r2SCAN+rVV10 predicts that CHF₂KO₄S₂ (P2₁/c) has a volume of the unit cell (44 atoms) of 594.4 Å³.

r2SCAN meta-GGA predicts that AlGaHf (P4/nmm) has a volume of the unit cell of 104.0 Å³, a number of formula units Z of 2 and a volume per atom of 17.33 Å³.

DFT-LDA gives Ag₃K₃P₂ (R3̄m) a volume of the unit cell (hexagonal axes, Z = 3) of 582.8 Å³ and a volume per atom of 24.28 Å³.

DFT (PBEsol) predicts that MgIn2SnN4 (Pm) has a volume of the unit cell (8 atoms) of 118.0 Å³.

DFT (PBE) gives InSc₃N₄ (Cmmm) a volume of the unit cell of 190.2 Å³ and a number of atoms in the cell of 16.

r2SCAN+U gives LiBeVO4 (I212121) a volume of the unit cell (Z = 4) of 275.5 Å³.

r2SCAN meta-GGA gives Cd₂S₂O₄ (I4̄2d) a volume of the unit cell of 571.5 Å³ and a number of atoms in the cell of 32.

DFT (PBEsol) predicts that Zr2Nb2BiSb (Cmcm) has a volume of the unit cell (Z = 4) of 508.3 Å³ and a volume per atom of 21.18 Å³.

PBE+D3(BJ) predicts that rocksalt indium phosphide has a volume of the unit cell (Z = 4) of 164.6 Å³.

r2SCAN+rVV10 predicts that Mo₃VSe₈ (Imm2) has a volume of the unit cell of 492.5 Å³, a number of atoms in the cell of 24 and a volume per atom of 20.52 Å³.

r2SCAN meta-GGA gives RhMnZrHf (P4mm) a volume of the unit cell of 66.04 Å³, a number of atoms in the cell of 4 and a volume per atom of 16.51 Å³.

PET-OMat-S+D3(BJ) (machine-learned potential) predicts that GaIn₂B₃N₃P₃ (P31m) has a volume of the unit cell (Z = 1) of 156.6 Å³.